formula, symmetry, method, result
Li2Ge4O9, Pca21, r²SCAN, cell volume 686.2 Å³; number of atoms in the cell 60
Bi6IrO12, R-3, r²SCAN, cell volume (hexagonal axes) 807.7 Å³; number of formula units Z 3; volume per atom 14.17 Å³